With r2SCAN+rVV10, we obtain for amorphous Nb2O5/Bi2O3-doped HfO2 (12.5 mol% Nb2O5 and 6.5 mol% Bi2O3) (remark: a learned potential made the glass) a mass density ρm of 8.071 g/cc, an elastic modulus of 117.627 GPa, an average cation coordination number of 6.113, an average bond length of 2.099 Å and an E_form of -3.310 eV/atom.

With DFT-PBEsol, we obtain for Y3OsZn2 [P4/mmm] a mass per unit volume of 7.769 g/cc, an average distance from each atom to its closest neighbor of 2.974 Å, a unit-cell edge length a of 3.449 Å, a c of 10.56 Å and a mean bond length between the Os site and its 8 nearest neighbours of 2.928 Å.

With DFT-r2SCAN, we obtain for MgGe3S2Se2 [R-3m] a mass per unit volume of 4.670 g/cc, an average distance from each atom to its closest neighbor of 2.728 Å, a unit-cell edge length a of 3.880 Å, a c of 37.98 Å and a mean bond length between the Ge site and its 6 nearest neighbours of 2.772 Å.

With optB86b-vdW, we obtain for Ba4O3 [R-3m] a mass per unit volume of 5.54 g/cc, an energy above the convex hull of competing phases of 46 meV atom⁻¹ and a DOS at the Fermi level of 0.42 per eV per atom.

With r2SCAN+rVV10, we obtain for In3NbS6 [Cm] a mass per unit volume of 4.70 g/cc, an energy above the convex hull of competing phases of 15 meV atom⁻¹ and a cohesive energy Ec of 4.22 eV/atom.

With r2SCAN+rVV10, we obtain for Sc3CdO [Pm-3m] a mass per unit volume of 5.10 g/cc, a cohesive energy Ec of 4.92 eV/atom and a DOS at the Fermi level of 0.447 per eV per atom.

Calculations on BeGaSiP3 [P222] with r2SCAN+rVV10 yield a mass per unit volume of 3.13 g/cc, an energy above the convex hull of competing phases of 17 meV atom⁻¹ and a cohesive energy Ec of 4.19 eV/atom.

With r2SCAN+rVV10, we obtain for a-Nb2O5-Ta2O5 (41 mol% Ta2O5, balance Nb2O5) (remark: a learned potential made the glass) a mass density ρm of 5.661 g/cc, an elastic modulus of 79.130 GPa, an average cation coordination number of 5.560, an average bond length of 1.951 Å and an E_form of -2.918 eV/atom.

Calculations on SrBi2B4O10 [P-1] with DFT-r2SCAN yield a mass per unit volume of 5.61 g/cc, an energy above the convex hull of competing phases of -9 meV atom⁻¹ and a cohesive energy Ec of 5.89 eV/atom.

Calculations on TiGe2N4 [Fd-3m] with DFT-r2SCAN yield a mass per unit volume of 5.72 g/cc, an energy above the convex hull of competing phases of 224 meV atom⁻¹ and a cohesive energy Ec of 4.97 eV/atom.

With r2SCAN+rVV10, we obtain for rock salt scandium monosulphide [Fm-3m] a mass per unit volume of 3.65 g/cc, a cohesive energy Ec of 5.80 eV/atom and a DOS at the Fermi level of 0.503 per eV per atom. In experiments on ScS (Fm-3m), the density is 3.66 g/cm³ (NaCl type, 298 K).

Calculations on Ba5Mg [Cmmm] with DFT-r2SCAN yield a mass per unit volume of 3.538 g/cc, an average distance from each atom to its closest neighbor of 4.013 Å, a unit-cell edge length a of 5.065 Å, a unit-cell parameter b of 20.02 Å, a c of 6.583 Å and a d_min(Mg–any atom) of 3.890 Å.

With r2SCAN+rVV10, we obtain for a-Si0.82La0.12Al0.06O0.8N0.74 (remark: a learned potential made the glass) a mass density ρm of 3.359 g/cc, an elastic modulus of 143.824 GPa, an average cation coordination number of 4.396, an average bond length of 1.883 Å and an E_form of -2.098 eV/atom.

Calculations on Sc2Mn5 [P1] with DFT-r2SCAN yield a mass per unit volume of 5.11 g/cc, an energy above the convex hull of competing phases of 12 meV atom⁻¹, a cohesive energy Ec of 3.57 eV/atom and a DOS at the Fermi level of 0.69 per eV per atom.

With r2SCAN+rVV10, we obtain for Bi4Se5 [P21/m] a mass per unit volume of 7.67 g/cc, an energy above the convex hull of competing phases of 5 meV atom⁻¹, a cohesive energy Ec of 3.03 eV/atom and a DOS at the Fermi level of 0.00 per eV per atom.

Calculations on PdHf8Ge4Te8 [R-3m] with DFT-r2SCAN yield a mass per unit volume of 9.04 g/cc, an energy above the convex hull of competing phases of 66 meV atom⁻¹, a cohesive energy Ec of 5.05 eV/atom and a DOS at the Fermi level of 0.32 per eV per atom.

Calculations on a-SnO2-Ga2O3-HfO2 (22.4 mol% HfO2 and 17.6 mol% Ga2O3, balance SnO2) with r2SCAN+rVV10 (remark: a learned potential made the glass) yield a mass density ρm of 6.798 g/cc, an elastic modulus of 134.061 GPa, an average cation coordination number of 5.604, an average bond length of 2.033 Å and an E_form of -2.197 eV/atom.

Calculations on Zr2Nb2Al3 [P6/mmm] with DFT-r2SCAN yield a mass per unit volume of 5.87 g/cc, a cohesive energy Ec of 5.48 eV/atom and a DOS at the Fermi level of 0.447 per eV per atom.

Calculations on Ca2YAg [P4mm] with DFT-r2SCAN yield a mass per unit volume of 3.54 g/cc.

With DFT-r2SCAN, we obtain for praseodymium orthogallate (PrGaO3) [R-3c] a mass per unit volume of 7.40 g/cc and an energy above the convex hull of competing phases of 6 meV atom⁻¹. In the lab, PrGaO3 (perovskite, Pnma) shows a density of 7.399 g/cm³ (from unit-cell volume).

With DFT-r2SCAN, we obtain for Mg61Ta32Ni7 amorphous alloy (remark: a learned potential made the glass) a mass density ρm of 6.308 g/cc, an average CN of 12.203, an average bond length of 3.040 Å and an E_form of 0.167 eV/atom.

Calculations on amorphous P2O5/K2O-doped SiO2 (11.9 mol% P2O5 and 7.1 mol% K2O) with r2SCAN+rVV10 (remark: a learned potential made the glass) yield a dens. of 2.32 g/cc.

With DFT-r2SCAN, we obtain for Nb8Fe [Fmmm] a mass per unit volume of 8.53 g/cc.

Calculations on TiMo3Sn2 [P3m1] with DFT-r2SCAN yield a mass per unit volume of 7.29 g/cc, an energy above the convex hull of competing phases of 84 meV atom⁻¹, a cohesive energy Ec of 4.73 eV/atom and a DOS at the Fermi level of 0.46 per eV per atom.